{"formula": "LiGaS2", "sg": "Pna21", "case": "at 600 K", "xc": "r2SCAN", "median free path of the heat carriers [nm]": 44, "κ-weighted median phonon speed [km s⁻¹]": 2.5, "median τ of heat-carrying phonons [ps]": 16}
{"formula": "cubic strontium oxide (100) grown on monoclinic lanthanum oxyorthosilicate (100)", "xc": "r²SCAN+rVV10", "ideal work of separation [J m-2]": 1.15, "closest atomic contact across the interface [Å]": 2.43, "interface dipole (ID) [eV]": -0.0605}
{"formula": "C26H18N8O6", "sg": "P-1", "xc": "r²SCAN+rVV10", "valence-band separation Ev1 − Ev2 [eV]": 0.04}
{"formula": "GaRh5Sc6", "sg": "Immm", "xc": "r2SCAN", "n(Sc 3d) per atom summed over filled states": 1.8, "centroid of the occupied Sc 3d PDOS (EF = 0) [eV]": -2.45, "n(Rh 4d) per atom summed over filled states": 8.4, "centroid of the occupied Rh 4d PDOS (EF = 0) [eV]": -2.80, "n(Ga 4s) per atom summed over filled states": 1.3, "centroid of the occupied Ga 4s PDOS (EF = 0) [eV]": -6.81}
{"formula": "Mg3CaCs4F12", "sg": "R-3m", "xc": "r²SCAN shifted to the HSE06 gap", "energy at which direct absorption first reaches 1 per micrometre [eV]": 9.32, "theoretical absorption onset energy minus bandgap [eV]": 0.13, "energy at which direct absorption first reaches 10 per micrometre [eV]": 10.19, "direct-transition absorption coefficient α(589 nm) [per μm]": 0.00, "theoretical maximum power conversion efficiency of a 0.5 μm thick solar cell from direct absorption [%]": 0.0}
{"formula": "Pt3Yb(111) surface", "sg": "Pm-3m", "case": "7.0 Å thin film", "xc": "HSE06", "remark": "doubtful", "N(E) within ~0.2 eV of EF [states/eV per atom]": 0.885}
{"formula": "Sn2PbAs2", "sg": "R-3m", "xc": "r²SCAN+rVV10", "DOS(EF) (with SOC) [per eV per atom]": 0.30}
{"formula": "Co2CdO4 spinel", "xc": "r2SCAN", "G [GPa]": 60, "elastic modulus [GPa]": 164}
{"formula": "hexagonal EuO3H3", "xc": "r2SCAN", "magnitude of CQ(H) [MHz]": 0.314, "H NQR frequency ν_NQR (highest line) [MHz]": 0.236}
{"formula": "BaSrPdO3", "sg": "Imm2", "xc": "r2SCAN", "electron Fröhlich parameter αe": 2.51, "electron polaron binding energy Ep [meV]": 98, "valence-band Fröhlich constant": 4.34, "h⁺ polaron binding energy [meV]": 186, "mean longitudinal optical phonon energy [meV]": 38}
{"formula": "Nb2H", "sg": "C222", "xc": "vdW-DF-cx", "lowest optical-branch frequency at the BZ center (negative for an imaginary mode) [1/cm]": 158.2}
{"formula": "rutile TiO2", "sg": "P42/mnm", "case": "vacancy of Ti next to interstitial H", "xc": "HSE06", "remark": "sensitive to the host's soft mode; the host may rearrange around v_Ti–H_i(0)", "metastable (0/-1) level relative to the valence band maximum [eV]": 1.18, "metastable (0/-1) level's depth below the conduction band minimum [eV]": 2.20}